Simulation summary

According to r²SCAN+U+rVV10 shifted to the HSE06 gap, FeWO₄Cl in P4/nmm, tetragonal has a refractive index extrapolated to infinite wavelength of 2.00, an electronic dielectric constant of 4.01, a refractive index at a wavelength of 589 nm of 2.08, a birefringence Δn at long wavelengths of 0.073, a birefringence at a wavelength of 589 nm of 0.094 and a V_d of 16.
According to r2SCAN, YPd6Zn in P4/mmm has a perceptual lightness L* of 77, a CIELAB red-green coordinate a* of -3, a CIE 1976 b* coordinate of -6 and a C*_ab of 7.
According to r2SCAN, CuMnScSe₃ in P2₁/m, monoclinic has a spacing between the uppermost valence band and the next one of like spin of 0.24 eV.
At the HSE06 level, LuFe₂O₄ in C2/m, monoclinic shows a largest magnitude of the magnetisation integrated over one Fe-centred atomic sphere of 3.69 μ_B and a largest magnitude of the magnetisation integrated over one O-centred atomic sphere of 0.14 μ_B.
According to r²SCAN with HSE06's shift, amorphous In60Ga17Zn13W10 oxide (remark: a learned potential made the glass) has a calculated optical band gap E_g from the Tauc plot of 2.908 eV and a refractive index (633 nm) of 2.073.
At the r2SCAN level, Ac₂HgF₈ in C2/m, monoclinic shows a ΔE(VB1–VB2) of 0.35 eV.
At the r²SCAN+U level, Bi₂FePd₃O₈ in P1̄, triclinic shows an ω_p of 2.11 eV, a root mean square (RMS) electron velocity on the Fermi surface of 3.02 ×10⁵ m/s, a ρ_0 × λ of 44.8 ×10⁻¹⁶ Ω m², a lowest free-carrier plasma energy of 0.69 eV, a largest principal plasma frequency of 3.48 eV and a best-axis ρλ of 20.0 ×10⁻¹⁶ Ω m².
At the PBEsol level, the (100) surface of V3Zn3C in Fd-3m shows a surface energy γ of 2.62 J/m^2.
According to PBEsol + spin-orbit coupling, SrPtAs in P6₃/mmc, hexagonal has a phonon energy ħω below which 50% of the resistivity ρ(77 K) arises of 8.6 meV.
At the r2SCAN level, a ScZn₃(221) slab in Pm3̄m, cubic shows a surface energy γ of 1.14 J/m^2.
At the r2SCAN level, HfTiIrPd in F4̄3m, cubic (remark: elastically unstable) shows a D_calc of 13.2 g cm⁻³.
According to r²SCAN+U shifted to the HSE06 gap, Li₂FeSnO₄ in C2/c, monoclinic has a calculated excess of the optical onset over the energy gap of 1.14 eV, a direct absorption onset at α = 10 μm⁻¹ of 4.73 eV, a linear absorption coefficient (direct transitions, 589 nm) of 0.00 per μm and an ideal solar cell efficiency for a 0.5 μm thick absorber with direct absorption only of 5.3 %.